crystal, symmetry, theory, result
Ag1 Ca3 Pd8, R3m, DFT (r2SCAN), "cell volume (hexagonal axes, Z = 3) 655.9 Å³"
Cu5 La2 Pd5, Pmmm, DFT (r2SCAN), unit-cell volume 202.7 Å³; number of atoms in the cell 12; volume per atom 16.89 Å³
Dy4 Ga12 Ni1, Im-3m, DFT (r2SCAN), cell volume 614.0 Å³; number of formula units Z 2; volume per atom 18.06 Å³
Cd1 Cl4 Cu2, I-42m, hybrid DFT (HSE06), unit cell volume (14 atoms) 346.8 Å³
Al6 Cd4 O12 Po1, I-43m, DFT (r2SCAN), unit cell volume 731.9 Å³; number of formula units Z 2; volume per atom 15.91 Å³
AgCu2Al, R3m, DFT (r2SCAN), conventional cell volume (hexagonal axes) 327.6 Å³; number of formula units Z 6
Ca1 Ga4, C2/m, DFT (r2SCAN), unit cell volume (10 atoms) 198.5 Å³
Na2CaNpF8, I-4m2, DFT (r2SCAN), volume of the conventional unit cell (24 atoms) 322.6 Å³
strontium scandate, Fd-3m, rigid-ion Morse (force field), cell volume 806.1 Å³; number of formula units Z 8; volume per atom 14.39 Å³
In1 Mn6 Nb2 Ti4, R-3m, DFT (r2SCAN), volume of the unit cell (hexagonal axes) 615.4 Å³; number of atoms in the cell 39
Br3 Cd1 Tl1, Pnma, r2SCAN+rVV10, cell volume V 588.8 Å³; number of atoms in the cell 20
Sm2Cr2Fe15, R-3m, DFT (PBE), "unit cell volume (hexagonal axes, Z = 3) 755.2 Å³"